| Formula | Symmetry | System | Theory | Remark | Heat of formation [eV atom⁻¹] | measured |
|---|---|---|---|---|---|---|
| perovskite potassium nickel trifluoride | Pm-3m, #221 | - | r2SCAN+rVV10 | - | -2.68 | - |
| Fe4CoPd15 | P4/mmm | - | r²SCAN | - | -0.12 | - |
| rhombohedral AuVCl6 | R-3, #148 | - | r2SCAN+U+rVV10 | - | -0.90 | - |
| cubic CaLaAuZn | F-43m, #216 | - | OFR2 | doubtful: it includes the strain energy of another functional's geometry | -0.54 | - |
| orthorhombic LaTiCuSi | Cmmm, #65 | ISPIN = 1 | r²SCAN | - | -0.48 | - |
| NaCl-type barium selenide | - | - | r2SCANh | - | -2.44 | formation enthalpy -89 kcal/mol (298.15 K) |
| Nb3Ru4Sn | R-3m | - | r²SCAN | - | -0.26 | - |
| tetragonal La2TiN2S2 | I4/mmm, #139 | - | SCAN+rVV10 | - | -2.24 | - |
| Y3N2 | P-3m1 | - | r²SCAN | - | -1.56 | - |
| tetragonal MoNi3Pd4 | P-4m2, #115 | - | MS1 | doubtful: it includes the strain energy of another functional's geometry | 0.04 | - |
| orthorhombic Fe2IrSi | Immm, #71 | - | r²SCAN | - | -0.30 | - |
| tetragonal CuSbAs2 | I-42d, #122 | - | r2SCAN+rVV10 | - | 0.06 | - |